{"formula": "MnCu3", "sg": "Pm-3m, No. 221", "xc": "WC", "remark": "not the ground state", "unit cell volume (4 atoms) [Å³]": 48.58}
{"formula": "Ir2Te3", "sg": "R-3c, No. 167", "xc": "r2SCAN meta-GGA", "unit cell volume (hexagonal axes) [Å³]": 699.3, "number of formula units Z": 6, "volume per atom [Å³]": 23.31}
{"formula": "In2AlP3", "sg": "Cmc21", "xc": "r2SCAN meta-GGA", "unit cell volume (24 atoms) [Å³]": 571.2}
{"formula": "Nb3Co4B7", "sg": "Cmcm, No. 63", "xc": "r²SCAN+rVV10", "unit cell volume [Å³]": 512.4, "number of atoms in the cell": 56}
{"formula": "MgAgAs-type LuAuSn", "xc": "r2SCAN meta-GGA", "unit cell volume (Z = 4) [Å³]": 289.0}
{"formula": "Ga3SbAs2", "sg": "Imm2, No. 44", "xc": "DFT (PBEsol)", "unit cell volume (12 atoms) [Å³]": 294.2, "volume per atom [Å³]": 24.52}
{"formula": "Ca6Ge2SO", "sg": "Fm-3m", "xc": "r2SCAN meta-GGA", "unit cell volume (40 atoms) [Å³]": 979.8}
{"formula": "GeGa2S4", "sg": "I-4m2, No. 119", "xc": "DFT (PBEsol)", "unit cell volume [Å³]": 255.5, "number of formula units Z": 2}